Computed values

monoclinic HfO2 (P21/c), In on Hf's site next to Nb on Hf's site
functional: PBE0
binding energy (> 0 is attractive) for (In<sub>Hf</sub>-Nb<sub>Hf</sub>)<sup>•</sup> from In<sub>Hf</sub><sup>×</sup> + Nb<sub>Hf</sub><sup>•</sup>: 0.14 eV
binding energy (> 0 is attractive) for (In<sub>Hf</sub>-Nb<sub>Hf</sub>)<sup>×</sup> from In<sub>Hf</sub>′ + Nb<sub>Hf</sub><sup>•</sup>: 0.33 eV
binding energy (> 0 is attractive) for (In<sub>Hf</sub>-Nb<sub>Hf</sub>)′ from In<sub>Hf</sub>′ + Nb<sub>Hf</sub><sup>×</sup>: 0.08 eV
binding energy (> 0 is attractive) for (In<sub>Hf</sub>-Nb<sub>Hf</sub>)′′ from In<sub>Hf</sub>′ + Nb<sub>Hf</sub>′: -0.22 eV

alpha-quartz SiO<sub>2</sub>, N<sub>O</sub>–N<sub>O</sub> pair
functional: DFT-HSE06
remark: the host may rearrange around N_O–N_O(+3); N_O–N_O(+3) may not be converged
binding energy (> 0 is attractive) for Fermi level at the valence band maximum: 2.45 eV

alpha-Al2O3 (R-3c), Ge on Al's site next to Mg on Al's site
functional: DFT-HSE06
remark: some electrons of Ge_Al–Mg_Al(-3) may be the host's own
binding energy (> 0 is attractive) for (Ge<sub>Al</sub>-Mg<sub>Al</sub>)′′′ from Ge<sub>Al</sub>′′ + Mg<sub>Al</sub>′: -0.64 eV

3C-SiC (F-43m), N on C's site next to N on C's site
functional: DFT-r2SCAN
binding energy (> 0 is attractive) for (N<sub>C</sub>-N<sub>C</sub>)<sup>••</sup> from N<sub>C</sub><sup>•</sup> + N<sub>C</sub><sup>•</sup>: -0.48 eV

wurtzite AlN, S<sub>N</sub>–Zn<sub>Al</sub> pair
functional: PBE0
binding energy (> 0 is attractive) for (S<sub>N</sub>-Zn<sub>Al</sub>)<sup>•</sup> from S<sub>N</sub><sup>•</sup> + Zn<sub>Al</sub><sup>×</sup>: 0.45 eV
binding energy (> 0 is attractive) for (S<sub>N</sub>-Zn<sub>Al</sub>)<sup>×</sup> from S<sub>N</sub><sup>•</sup> + Zn<sub>Al</sub>′: 1.02 eV

hexagonal La<sub>2</sub>O<sub>3</sub> (P-3m1, no. 164), Ge<sub>La</sub>–Ge<sub>La</sub> pair
functional: DFT-HSE06
remark: the host may rearrange around Ge_La–Ge_La(+3)
binding energy (> 0 is attractive) for Fermi level at the host's own trapped hole's level: 0.24 eV

diamond cubic Si (Fd-3m), N on Si's site next to Te on Si's site
functional: DFT-r2SCAN
binding energy (> 0 is attractive) for (N<sub>Si</sub>-Te<sub>Si</sub>)<sup>•</sup> from N<sub>Si</sub><sup>×</sup> + Te<sub>Si</sub><sup>•</sup>: 2.34 eV

wurtzite GaN (P63mc), Cd on Ga's site next to Ge on Ga's site
functional: DFT-HSE06
binding energy (> 0 is attractive) for (Cd<sub>Ga</sub>-Ge<sub>Ga</sub>)<sup>•</sup> from Cd<sub>Ga</sub><sup>×</sup> + Ge<sub>Ga</sub><sup>•</sup>: 0.16 eV
binding energy (> 0 is attractive) for (Cd<sub>Ga</sub>-Ge<sub>Ga</sub>)<sup>×</sup> from Cd<sub>Ga</sub>′ + Ge<sub>Ga</sub><sup>•</sup>: 0.53 eV

beta-Si3N4 (P63/m), C on N's site next to Hf on Si's site
functional: DFT-HSE06
remark: some electrons of C_N–Hf_Si(-2) may be the host's own
binding energy (> 0 is attractive) for (C<sub>N</sub>-Hf<sub>Si</sub>)′′ from C<sub>N</sub>′ + Hf<sub>Si</sub>′: -0.93 eV

zinc-blende GaAs (F-43m, no. 216), Mg<sub>Ga</sub>–S<sub>As</sub> pair
functional: DFT-r2SCAN
binding energy (> 0 is attractive) for (Mg<sub>Ga</sub>-S<sub>As</sub>)<sup>×</sup> from Mg<sub>Ga</sub>′ + S<sub>As</sub><sup>•</sup>: 0.81 eV